tungsten hemicarbide (W2C) [P-31m, No. 162] | DFT (r2SCAN) | total DOS at the Fermi energy calculated with SOC 0.54 per eV per atom | E_coh (SOC) 7.58 eV per atom; vs expt.: W2C (hexagonal): cohesive energy 8.44 eV per atom (atomization energy from thermochemical data at 298 K)
Ni3CuAs8O16 [C222, No. 21] | DFT (r2SCAN) | max. atomic moment 1.65 Bohr magnetons | magnetisation μ0M 0.03 T | energy of the lowest non-ferromagnetic order relative to the ferromagnetic state -9 meV per magnetic atom
La2Ru2Si2O [P-4m2] | DFT-PBEsol (remark: the magnetic order is undecided) | net magnetic moment μ 0.08 μ_B/atom
AsF4 [P1, No. 1], at 3 GPa | GW (G₀W₀@r²SCAN) | calculated Eg 8.07 eV